Simulation summary

Cu3PS2Se2 [C2]
functional: DFT (PBEsol)
volume of the conventional unit cell: 292.8 Å³
number of formula units Z: 2

AgScO2 [No. 194]
functional: r2SCAN meta-GGA
unit cell volume: 110.2 Å³
number of atoms in the cell: 8

Cr2NiZn [No. 123]
functional: DFT (PBEsol)
unit cell volume (4 atoms): 46.70 Å³

KOsSbO6 [Imma]
functional: r2SCAN meta-GGA
unit cell volume (Z = 4): 525.6 Å³

Ir3CuZn4 [No. 63]
functional: r2SCAN meta-GGA
unit cell volume (Z = 4): 428.6 Å³

InGa2P2As [No. 8]
functional: DFT (PBEsol)
volume of the conventional unit cell (12 atoms): 271.0 Å³
volume per atom: 22.58 Å³

VTaGe4 [C2/m]
functional: r2SCAN meta-GGA
volume of the unit cell: 183.9 Å³
number of formula units Z: 2

NiAs-type AlAs [No. 194]
functional: BEEF-vdW
unit-cell volume (4 atoms): 74.62 Å³